formula; symmetry; method; unit-cell volume (8 atoms) [Å³]; volume per atom [Å³]
CdMgO2; P1; GGA-PBEsol; 110.6; 13.82